Calculations on a vacant fluorine site in C7H10Al3FNO12P3 [P-1] (in equilibrium with the host's decomposition products) with r²SCAN+rVV10 with HSE06 band edges (remark: further charges may be stable) yield a formation energy with Fermi level at valence band top (charge +1) of -2.80 eV. Calculations on substitutional selenium on the arsenic site in Ba3Si2As4 [C2/c] (Wyckoff site 8f, x = 0.24, y = 0.43, z = 0.25, optimal growth conditions for forming this defect) with r²SCAN+rVV10 with HSE06 band edges yield a formation energy with Fermi level at valence band top (charge +1) of -0.05 eV and a formation energy with Fermi level at valence band top (charge 0) of 1.25 eV. Calculations on a vacant strontium site in strontium yttrium oxide (SrY2O4) [Fd-3m] (at the defect's most favorable μ limit) with r²SCAN with HSE06 band edges yield a formation energy with Fermi level at valence band top (charge +4) of 2.31 eV, a formation energy with Fermi level at valence band top (charge +3) of 2.68 eV, a formation energy with Fermi level at valence band top (charge +1) of 4.19 eV, a formation energy with Fermi level at valence band top (charge -1) of 5.75 eV and a formation energy with Fermi level at valence band top (charge -2) of 7.55 eV. Calculations on a gallium self-interstitial in barium gallium fluoride (BaGaF5) [P212121] (at the defect's most favorable μ limit) with r²SCAN with HSE06 band edges (remark: further charges may be stable) yield a formation energy with Fermi level at valence band top (charge +3) of -11.48 eV, a formation energy with Fermi level at valence band top (charge +2) of -6.85 eV and a formation energy with Fermi level at valence band top (charge +1) of -2.22 eV.